Computed values

r2SCAN run on ReCs3F8 [P63mc] finished: absolute difference between majority- and minority-spin VBM energies = 1.31 eV, fully spin-polarised energy range at the bottom of the conduction band = 0.33 eV
r2SCAN+rVV10 run on EuSrH2I2 [P4mm] finished: absolute difference between majority- and minority-spin VBM energies = 2.33 eV, fully spin-polarised energy range at the bottom of the conduction band = 0.44 eV